## hexagonal AlRuZr<sub>4</sub>C<sub>2</sub> (P-6m2), under an applied pressure of 12 GPa
SCAN results
density of states within about 0.2 eV of the Fermi energy: 0.570 states/eV per atom

## CoCu2In2 (P3m1), at 16 GPa
HISS results
density of states within about 0.2 eV of the Fermi energy: 0.247 states/eV per atom
spin polarization around the Fermi energy: -23.94 %
maximum local spin moment: 1.969 μB

## trigonal Bi<sub>2</sub>AuPd (P-3m1), under an applied pressure of 2 GPa
DFT (LDA) results
density of states within about 0.2 eV of the Fermi energy: 0.425 states/eV per atom
Fermi-surface average of v<sub>F</sub>: 7.569 10⁵ m/s

## trigonal Mo<sub>3</sub>Ti<sub>4</sub>Nb<sub>2</sub> (P-3m1)
MS-B86bl results
density of states within about 0.2 eV of the Fermi energy: 1.433 states/eV per atom